Simulation summary

formula & space group & theory & binding energy E$_b$ of the lowest-energy direct exciton [eV] & n at 589 nm including e–h interaction \\
\hline
ordered In$_{0.5}$Al$_{1.5}$O$_3$ & Cm & G0W0+BSE & 0.675 & 1.760 \\